crystal	space group	method	remark	net magnetic moment [μB/formula unit]
HfTaCP	No. 58	PBEsol	-	0.00
MnAlO3	P-1	LDA	-	0.00
Rb$_{3}$TlCu$_{2}$Nb$_{2}$O$_{2}$Te$_{6}$	No. 2	r²SCAN	-	0.00
PtTe	No. 131	r²SCAN	-	0.00
Cr$_{4}$ZnGaC$_{2}$	No. 187	r²SCAN	the magnetic order is undecided	0.5
Y$_{3}$Pt$_{2}$Ge$_{3}$	No. 63	r²SCAN	-	0.00
Rb$_{2}$ScTiCl$_{6}$	No. 164	r2SCAN+U	-	0.00
Ag2Ga2SeS3	C2	r2SCAN+rVV10	-	0.00
MnCl$_{2}$	No. 36	HSE06	-	0.00
MnFePt2	Pmmm	LDA	-	0.00
La$_{2}$Co$_{2}$Ag	No. 127	r²SCAN	-	0.00
MnNbC2	Amm2	r²SCAN	another spin order may be lower	2.55
VNi$_{5}$P	No. 123	LDA	another spin order may be lower	0.71
Hf$_{3}$Ta$_{2}$Ir$_{3}$C	No. 193	r²SCAN	-	0.00
Sr$_{7}$Mg$_{4}$Cd$_{13}$As$_{16}$	No. 156	r2SCAN+rVV10	-	0.00
Li2Ca6YMg2Co4MnSi8O32	P1	r²SCAN	the magnetic order is undecided	0.00